First-principles data

* Sn3TeS8 (R-3m), electrons: r2SCAN+SOC (remark: The undoped crystal's own electrons and holes change the coefficient by 10 μV/K or more up to 10¹⁸ per cm³ at 600 K and up to 10¹⁹ at 900 K, and the second set's often at heavier doping and lower temperature too. Those values hang on the gap, and on giving electrons and holes the same relaxation time. r2SCAN usually makes a gap too narrow. HSE06 gives these bands a gap of 0.96 eV) largest ratio of power factor to scattering time at room temperature 5.7 ×10¹⁰ W/(m K² s), largest ratio of power factor to scattering time at 600 K 16 ×10¹⁰ W/(m K² s), largest ratio of power factor to scattering time at 900 K 28 ×10¹⁰ W/(m K² s)